crystal & space group & case & method & remark & result & lab value \\
\hline
AgLa$_{6}$Se$_{5}$ & C2/m & - & r²SCAN+rVV10 & - & states at the Fermi level per eV per atom of its element (Ag 4d) 0.034; states at the Fermi level per eV per atom of its element (La 5d) 0.82; states at the Fermi level per eV per atom of its element (La 4f) 0.14; states at the Fermi level per eV per atom of its element (Se 4p) 0.073 & - \\
Al$_{3}$Mn$_{2}$ & I4/mmm & - & r²SCAN+rVV10 & - & calculated band gap 0.00 eV & Al3Mn2 (phase not stated): band gap = 0 eV (metallic, no gap) \\
Mg31ZnO32 & Pm-3m & - & r2SCAN & - & specific heat at 300 K 0.908 J/(g K) & - \\
Al$_{2}$CaSr$_{2}$As$_{4}$ & C2/m & - & r²SCAN+rVV10 & - & elastic constant (C11) 91.7 GPa; elastic constant (C12) 21.9 GPa; elastic constant (C13) 22.0 GPa; elastic constant (C22) 119 GPa; elastic constant (C23) 26.2 GPa; elastic constant (C33) 99.6 GPa & - \\
zinc-blende MgSe & F-43m & - & HSE06+D3 & - & calculated least direct gap 3.82 eV; calculated band gap with spin-orbit coupling 3.68 eV; density 3.40 g/cm³; energy above competing phases 92 meV/atom & band gap = 4.0 eV (zincblende), band gap = 4.05 eV (zinc blende, 300 K); MgSe (cubic): density = 4.2 g/cm³ \\
Sn$_{2}$InBi$_{3}$Se$_{8}$ & C2/m & bismuth vacancy, 2a site at x = 0, y = 0, z = 0, growth conditions giving the lowest defect formation energy & r²SCAN+rVV10 with HSE06 band edges & further charges may be stable & formation energy with Fermi level in mid gap 1.07 eV & - \\
TiMnO$_{3}$ & Pnma & - & r²SCAN+U & - & hole mass (along c) 2.7 m_e; hole mass (along a) 5.4 m_e; hole mass (along b) 12 m_e & - \\
Al$_{2}$SiTe & I$\bar{4}$2d & - & rMGGAC & - & calculated band gap 1.64 eV & - \\
MnMo$_{3}$B$_{3}$ & Cmcm & - & r2SCAN & - & resistivity times mean free path along worst axis 16.8 ×10⁻¹⁶ Ω m²; spin polarisation of current -28 % & - \\
W$_{5}$In$_{3}$O$_{15}$ & P4/mbm & - & r2SCAN & - & least plasma energy over polarisations 3.12 eV; ratio of the second-greatest to the greatest of the three principal plasma energies 0.66; share of sunlight that a flat surface absorbs 61 %; transmittance of daylight through a film 10 nm thick 79 %; plasmonic quality −ε1/ε2 at 633 nm 0.00; reflectance at 633 nm 11 % & - \\
Ti$_{2}$Pd$_{3}$/Si (110) & - & - & r²SCAN with HSE06 band edges & this method failed its lab check & electron barrier 0.55 eV; hole barrier 0.57 eV & - \\
C2/m TaAs2(100) on P63/mmc NiSb(0001), fit 3 & - & - & r²SCAN+rVV10 & - & shortest distance across 2.27 Å; contact potential 0.389 eV & - \\